| Formula | Space group | Case | Theory | Adsorption energy of CO calculated with the RPBE functional [eV] |
|---|---|---|---|---|
| NaPt2Al | P4/mmm | (001) surface, slab: large | RPBE | -0.65 |
| BaNb$_{4}$O$_{6}$ | P4/mmm, no. 123 | (0 0 1)-oriented surface | RPBE | -0.728 |